Computed values

Within r2SCAN meta-GGA, MgPt6Ge (space group P4/mmm) is found to have a field gradient Vzz (Mg) of 0.07 ×10²¹ V/m², a field gradient's asymmetry (Mg) of 0.00, a quadrupole coupling size (Mg) of 0.322 MHz, a highest NQR line (Mg) of 0.097 MHz, a field gradient Vzz (Ge) of 0.34 ×10²¹ V/m² and a field gradient's asymmetry (Ge) of 0.00.
Within r2SCAN+rVV10, Li3Ba2HgSb4 (space group P-4m2) is found to have a field gradient Vzz (Ba) of -2.81 ×10²¹ V/m², a field gradient's asymmetry (Ba) of 0.82, a quadrupole coupling size (Ba) of 16.0 MHz and a highest NQR line (Ba) of 8.87 MHz.